Calculated properties

| Crystal | Symmetry | System | Method | Remark | Result |
|---|---|---|---|---|---|
| C$_8$H$_4$O$_4$Sn | C2, #5 | p-type conduction | HSE06 with spin–orbit coupling | The holes are so heavy that they may hop rather than move in bands, which the calculation assumes | Seebeck coefficient S at T = 300 K and doping concentration 1e+18 cm⁻³ 725 μV K⁻¹; Seebeck coefficient S at T = 300 K and doping concentration 1e+19 cm⁻³ 527 μV K⁻¹; Seebeck coefficient S at T = 300 K and doping concentration 1e+20 cm⁻³ 328 μV K⁻¹; Seebeck coefficient S at T = 300 K and doping concentration 1e+21 cm⁻³ 124 μV K⁻¹ |
| Ag$_2$CdSnS$_4$ | Pm, #6 | electron transport | r2SCAN with spin–orbit coupling | The undoped crystal's own electrons and holes change the coefficient by 10 μV/K or more up to 10¹⁹ per cm³ at 300 K, up to 10¹⁹ at 600 K and up to 10²⁰ at 900 K, and the second set's often at heavier doping and lower temperature too. Those values hang on the gap, and on giving electrons and holes the same relaxation time. r2SCAN can close a real gap. HSE06 gives these bands a gap of 0.41 eV | Seebeck coefficient S at T = 300 K and doping concentration 1e+18 cm⁻³ -32 μV K⁻¹; Seebeck coefficient S at T = 300 K and doping concentration 1e+19 cm⁻³ -68 μV K⁻¹; Seebeck coefficient S at T = 300 K and doping concentration 1e+20 cm⁻³ -40 μV K⁻¹ |
| rock salt SrSe | - | electron transport | HSE06 with spin–orbit coupling | - | Seebeck coefficient S at T = 300 K and doping concentration 1e+18 cm⁻³ -486 μV K⁻¹; Seebeck coefficient S at T = 300 K and doping concentration 1e+19 cm⁻³ -291 μV K⁻¹; Seebeck coefficient S at T = 300 K and doping concentration 1e+20 cm⁻³ -118 μV K⁻¹; Seebeck coefficient S at T = 300 K and doping concentration 1e+21 cm⁻³ -29 μV K⁻¹ |
| In$_2$TeSe | P$\bar{6}$m2, #187 | electron transport | HSE06 with spin–orbit coupling | - | Seebeck coefficient S at T = 300 K and doping concentration 1e+18 cm⁻³ -218 μV K⁻¹; Seebeck coefficient S at T = 300 K and doping concentration 1e+19 cm⁻³ -76 μV K⁻¹; Seebeck coefficient S at T = 300 K and doping concentration 1e+20 cm⁻³ -22 μV K⁻¹ |
| TlBF$_4$ | Pnma, #62 | p-type conduction | HSE06 with spin–orbit coupling | The holes are so heavy that they may hop rather than move in bands, which the calculation assumes | Seebeck coefficient S at T = 300 K and doping concentration 1e+18 cm⁻³ 749 μV K⁻¹; Seebeck coefficient S at T = 300 K and doping concentration 1e+19 cm⁻³ 551 μV K⁻¹; Seebeck coefficient S at T = 300 K and doping concentration 1e+20 cm⁻³ 354 μV K⁻¹; Seebeck coefficient S at T = 300 K and doping concentration 1e+21 cm⁻³ 170 μV K⁻¹ |
| Sr$_3$Al$_2$Si$_2$ | Immm, #71 | electron transport | HSE06 with spin–orbit coupling | - | Seebeck coefficient S at T = 300 K and doping concentration 1e+18 cm⁻³ -2 μV K⁻¹; Seebeck coefficient S at T = 300 K and doping concentration 1e+20 cm⁻³ -1 μV K⁻¹; Seebeck coefficient S at T = 300 K and doping concentration 1e+21 cm⁻³ -1 μV K⁻¹ |
| Ba$_3$WO$_6$ | Fm$\bar{3}$m, #225 | electron transport | r2SCAN with spin–orbit coupling | - | Seebeck coefficient S at T = 300 K and doping concentration 1e+18 cm⁻³ -565 μV K⁻¹; Seebeck coefficient S at T = 300 K and doping concentration 1e+19 cm⁻³ -368 μV K⁻¹; Seebeck coefficient S at T = 300 K and doping concentration 1e+20 cm⁻³ -181 μV K⁻¹; Seebeck coefficient S at T = 300 K and doping concentration 1e+21 cm⁻³ -54 μV K⁻¹ |
| ZnWN$_2$ | P6$_3$mc, #186 | p-type conduction | r2SCAN with spin–orbit coupling | The undoped crystal's own electrons and holes change the coefficient by 10 μV/K or more up to 10¹⁹ per cm³ at 300 K, up to 10²⁰ at 600 K and up to 10²⁰ at 900 K, and the second set's often at heavier doping and lower temperature too. Those values, of which some even have their sign reversed, hang on the overlap, and on giving electrons and holes the same relaxation time. r2SCAN can close a real gap. HSE06 gives these bands a gap of 0.35 eV | Seebeck coefficient S at T = 300 K and doping concentration 1e+18 cm⁻³ -60 μV K⁻¹; Seebeck coefficient S at T = 300 K and doping concentration 1e+19 cm⁻³ -41 μV K⁻¹; Seebeck coefficient S at T = 300 K and doping concentration 1e+20 cm⁻³ 59 μV K⁻¹ |